Simulation summary

Formula, Space group, Case, Theory, Remark, Formation energy [eV]
Mg2Pd3Cu3, Pmmm, "neutral Cu vacancy (next to 4 Cu, 4 Mg and 4 Pd), 32-atom cell, from the pure elements", r2SCAN+D3(BJ)-ATM, -, 1.0
Pd3Ti, I4/mmm, "V_Pd^0 (site 1 of 2), in the palladium-rich limit, using a cell of 32 atoms", GGA-PBEsol, -, 1.9
Ge2LaNbO8, I-4, "V_Ge^0 (site 2 of 2), 60 atoms per supercell, pure elements as reference", PET-OMat-S (machine-learned potential), -, 7.6
ordered Ga0.75Al0.25Se, P6_3mc, "V_Al^0, 48 atoms per supercell, pure elements as reference", r2SCAN+D3(BJ)-ATM, doubtful: it includes the strain energy of another functional's geometry, 3.4
CHf2Sb, P6_3/mmc, "Hf_Sb^0, 32 atoms per supercell, pure elements as reference", SevenNet-0 (machine-learned potential), -, 1.5
Be2PN3, Cmc21, "neutral Be vacancy, Be-rich", r²SCAN, -, 7.0
CoFe4NiPd2, P4/mmm, "V_Ni^0, 32 atoms per supercell, pure elements as reference", r2SCAN+rVV10, doubtful: it includes the strain energy of another functional's geometry, 1.9
CaLa9Y2, P4/mmm, "neutral Ca-on-La antisite (site 1 of 4), 24-atom cell, from the pure elements", r²SCAN, -, 0.0